Simulation summary

Calculations on monoclinic InGaS2 (space group P21/m) with DFT (LDA) yield a unit cell volume of 201.8 Å³, a number of formula units Z of 2 and a volume per atom of 25.22 Å³.
With HSEsol, we obtain for K3B6O10Br (space group R3m) a cell volume V (hexagonal axes) of 772.2 Å³ and a number of atoms in the cell of 60.
Calculations on trigonal Hf2SnS6 (space group P-3m1) with rVV10 yield a unit cell volume of 207.3 Å³, a number of formula units Z of 1 and a volume per atom of 23.04 Å³.
Calculations on hexagonal La5Sb3 (space group P63/mcm) with DFT (r2SCAN) yield a conventional cell volume (16 atoms) of 530.9 Å³.
Calculations on trigonal rubidium iron molybdate (space group P-3m1) with PET-OMat-S (machine-learned potential) yield a cell volume of 216.7 Å³, a number of formula units Z of 1 and a volume per atom of 18.06 Å³.
Calculations on Hg7BeSe8 (space group P-42m) with r2SCAN+rVV10 yield a cell volume (16 atoms) of 434.4 Å³ and a volume per atom of 27.15 Å³.
With DFT (r2SCAN), we obtain for cubic WMnFeAl (space group F-43m) a unit cell volume (Z = 4) of 197.1 Å³.
With rMS-RPBEl, we obtain for B11 TiAu a cell volume V of 67.05 Å³, a number of atoms in the cell of 4 and a volume per atom of 16.76 Å³.
With DFT (r2SCAN), we obtain for orthorhombic silicon(IV) oxide (space group Fddd) a conventional cell volume of 2214 Å³ and a number of atoms in the cell of 192.
With PET-MAD-S 1.6 (machine-learned potential), we obtain for tetragonal ordered ZnSn0.5Si0.5As2 (space group I-4) a volume of the conventional unit cell (16 atoms) of 373.5 Å³.
With r2SCAN+rVV10, we obtain for C12H18Cl2N2PdS (space group P-1) a unit-cell volume (72 atoms) of 712.8 Å³.
With SG4, we obtain for rhombohedral SrLa2SnO6 (space group R-3) a volume of the unit cell (hexagonal axes, Z = 3) of 466.7 Å³ and a volume per atom of 15.56 Å³.